Calculated properties

[AFQMC] RbHSe (#11): cohesive energy = 2.764 eV/atom
[r²SCAN] Sr14CaLa (P4/mmm): cohesive energy = 1.91 eV/atom, density = 2.66 g/cm³
[r²SCAN] Ba5Sr7 (#12): cohesive energy = 1.88 eV/atom, density = 3.03 g/cm³
[r²SCAN] BaSr6Zn2 (#12): cohesive energy = 1.79 eV/atom, density = 3.27 g/cm³